Q: What does r2SCAN meta-GGA give for trigonal Hf2MoC3 [#164]?
A: The DOS at E_F with SOC is 0.21 per eV per atom.

Task: estimate the r2SCAN meta-GGA result for a (103) slab of tetragonal GdPd2Ge2 [#139] (Pd-terminated, with Ge beneath).
Answer: site-projected magnetic moment of the outermost Gd atoms 7.13 μB